First-principles data

Within PBEsol, Co4ZnGa3 (R-3m, No. 166) is found to have a unit-cell volume (hexagonal axes) of 273.2 Å³, a number of formula units Z of 3 and a volume per atom of 11.38 Å³. HgAsOSe (C2, No. 5) was studied in r²SCAN (remark: doubtful: it relaxed to a cell whose proportions differ from the given one's by over 8%), where its unit-cell volume equals 372.2 Å³ and its number of atoms in the cell equals 16. Pt3Cd7 (Im-3m) was studied in SevenNet-0 (machine-learned potential), where its unit-cell volume equals 874.8 Å³ and its number of atoms in the cell equals 40. Within PBE, epsilon-ZrH2 is found to have a unit-cell volume of 55.20 Å³ and a number of formula units Z of 2. Cr2HfCN2 (P3m1, No. 156) was studied in PBE, where its unit-cell volume (12 atoms) equals 119.2 Å³ and its volume per atom equals 9.935 Å³. Within vdW-DF-cx, CuAlSe2 (R3m, No. 160) is found to have a unit-cell volume (hexagonal axes, 12 atoms) of 268.5 Å³ and a volume per atom of 22.37 Å³. 4H-Au was studied in PET-OMat-S (machine-learned potential), where its unit-cell volume equals 71.84 Å³, its number of atoms in the cell equals 4 and its volume per atom equals 17.96 Å³. Within PET-OMAD-S (machine-learned potential), MgAg2SiSe2S2 (Pc, No. 7) is found to have a unit-cell volume of 361.4 Å³ and a number of formula units Z of 2. Within r²SCAN, BaCdOS (P6_3mc, No. 186) is found to have a unit-cell volume of 191.2 Å³ and a number of atoms in the cell of 8. Within PET-OMat-S (machine-learned potential), NaCd2GaSe4 (I-4, No. 82) is found to have a unit-cell volume of 463.1 Å³ and a number of atoms in the cell of 16. KPbP (P63mc) was studied in HSE06, where its unit-cell volume (Z = 2) equals 189.0 Å³. Within PBE+U, Sr3Mn2SbO8 (Pmm2, No. 25) is found to have a unit-cell volume of 190.8 Å³ and a number of atoms in the cell of 14. Within r²SCAN, K2AuP (Cmcm, No. 63) is found to have a unit-cell volume of 448.2 Å³, a number of formula units Z of 4 and a volume per atom of 28.01 Å³. Within SevenNet-l3i5 (machine-learned potential), ZrTi4N5 (Immm) is found to have a unit-cell volume of 203.2 Å³ and a number of atoms in the cell of 20. Within PBEsol, In3As2Sb (I-4m2) is found to have a unit-cell volume (Z = 2) of 363.9 Å³. L12 Fe3Pt was studied in AM05, where its unit-cell volume (Z = 1) equals 49.46 Å³ and its volume per atom equals 12.37 Å³.